Computed values

orthorhombic TiW [Cmmm] by r2SCAN → relative change in magnetic moment per unit volumetric strain, (dM/M)/(dV/V) 5.05, bulk modulus (K) 203 GPa